PBEsol+DMFT run on BaIrRhO6 (P312) finished: γ = 8.289 mJ/(mol K²)
PBEsol+DMFT run on WC-type niobium nitride (NbN) (P-6m2), applied [0001]–[11-20] shear of +4.5% finished: γ = 0.292 mJ/(mol K²) [lab value: unstrained NbN (phase not stated): Sommerfeld coefficient 2.6 mJ/(mol K²) (low-temperature specific heat)]
PBEsol+DMFT run on Ti6N2O(10-10) slab (P-31m), thickness t = 8.9 Å finished: γ = 19.107 mJ/(mol K²)
PBEsol+DMFT run on Ti2Ir2Zn (P4/mbm), on the lattice of Hf2Ir2Zn finished: γ = 9.615 mJ/(mol K²)
PBEsol+DMFT run on VPtSe2Te2 (P-3m1) finished: γ = 24.738 mJ/(mol K²)
PBEsol+DMFT run on Zr2MoGe2 (P4/mbm), +3% biaxial strain in the (100) plane, other dimensions held finished: γ = 3.770 mJ/(mol K²)
PBEsol+DMFT run on Heusler HfPd2Al (Fm-3m) finished: γ = 5.360 mJ/(mol K²)
PBEsol+DMFT run on YFeB (P4/nmm) (remark: doubtful: the result may owe much to the strain of another method's geometry) finished: γ = 17.610 mJ/(mol K²)